Zn2MgO3 in Cmc21, temperature: 300 | Boltzmann equation in the hybrid HSE06 | direction-averaged lattice thermal conductivity κ_lat at 300 K from the HSE06 phonon BTE 29.59 W/m-K | lowest principal lattice thermal conductivity (LTC) at 300 K from an HSE06 phonon BTE calculation 27.46 W/m-K | max-to-min anisotropy ratio of the phonon thermal conductivity at 300 K from HSE06 BTE calculations 1.20 | HSE06 mean relative line width of the phonon modes at 300 K from the Peierls-Boltzmann equation 0.91 % | relative weight of the Wigner coherence term in κ_lat at 300 K (BTE with the HSE06 hybrid functional) 0.68 %
Ba4IrI2Br in P2/m | r²SCAN+rVV10 | optical reflectivity R at 450 nm 28 % | optical reflectivity R at 550 nm 23 % | optical reflectivity R at 633 nm 19 % | optical reflectivity R at 650 nm 18 %